Computed values

| Compound | Space group | System | Functional | Remark | Result |
|---|---|---|---|---|---|
| tetragonal ThCl4 | I4_1/amd | La-on-Th substitution | r²SCAN+rVV10 with HSE06 band edges | further charges may be stable | no. of unpaired e⁻ (charge 0) 1; no. of unpaired e⁻ (charge -1) 0.00 |
| orthorhombic YOF | Pnma | N-on-O substitution | r²SCAN with HSE06 band edges | - | no. of unpaired e⁻ (charge +3) 2; no. of unpaired e⁻ (charge +2) 1; no. of unpaired e⁻ (charge +1) 0.00; no. of unpaired e⁻ (charge 0) 1; no. of unpaired e⁻ (charge -1) 0.00 |
| anhydrite (CaSO4) | - | Li-on-Ca substitution | r²SCAN with HSE06 band edges | further charges may be stable | no. of unpaired e⁻ (charge 0) 1; no. of unpaired e⁻ (charge -1) 0.00 |
| orthorhombic AlCa3P3 | Pnma | Ca vacancy, multiplicity 4, Wyckoff letter c, fractional position 0.35, 0.25, 0.0 | r²SCAN with HSE06 band edges | - | no. of unpaired e⁻ (charge -1) 1; no. of unpaired e⁻ (charge -2) 0.00 |
| rhombohedral AlLaO3 | R-3c | N-on-O substitution | r²SCAN with HSE06 band edges | further charges may be stable | no. of unpaired e⁻ (charge +3) 0.00; no. of unpaired e⁻ (charge +1) 2; no. of unpaired e⁻ (charge 0) 1; no. of unpaired e⁻ (charge -1) 0.00 |
| monoclinic HfO2 | P2_1/c | Si-on-Hf substitution | r²SCAN with HSE06 band edges | further charges may be stable | no. of unpaired e⁻ (charge +4) 0.00; no. of unpaired e⁻ (charge +2) 0.00; no. of unpaired e⁻ (charge +1) 1; no. of unpaired e⁻ (charge 0) 0.00; no. of unpaired e⁻ (charge -1) 1 |
| pyrochlore Y2Ge2O7 | - | native Y interstitial | r²SCAN with HSE06 band edges | further charges may be stable | no. of unpaired e⁻ (charge +3) 0.00; no. of unpaired e⁻ (charge +2) 1; no. of unpaired e⁻ (charge +1) 0.00 |
| monoclinic VK3O3S | P2_1/m | Mn-on-vanadium substitution | r²SCAN with HSE06 band edges | further charges may be stable | no. of unpaired e⁻ (charge +1) 1; no. of unpaired e⁻ (charge 0) 2; no. of unpaired e⁻ (charge -1) 3 |
| orthorhombic Al4CO4 | Cmc2_1 | Mg-on-Al substitution, at (0, 0.06, 0), Wyckoff 4a | r²SCAN with HSE06 band edges | further charges may be stable | no. of unpaired e⁻ (charge 0) 1; no. of unpaired e⁻ (charge -1) 0.00 |
| rhombohedral Ti3Y4GeO14 | R-3m | Y vacancy, at (0, 0, 0), Wyckoff 3a | r²SCAN with HSE06 band edges | - | no. of unpaired e⁻ (charge +3) 0.00; no. of unpaired e⁻ (charge +1) 2; no. of unpaired e⁻ (charge 0) 1; no. of unpaired e⁻ (charge -1) 0.00; no. of unpaired e⁻ (charge -3) 0.00 |
| zinc-blende AlAs | - | Mg-on-Al substitution | r²SCAN with HSE06 band edges | further charges may be stable | no. of unpaired e⁻ (charge 0) 1; no. of unpaired e⁻ (charge -1) 0.00 |
| rutile MgF2 | P4_2/mnm | Zn-on-Mg substitution | r²SCAN with HSE06 band edges | further charges may be stable | no. of unpaired e⁻ (charge +1) 1; no. of unpaired e⁻ (charge 0) 0.00; no. of unpaired e⁻ (charge -2) 0.00 |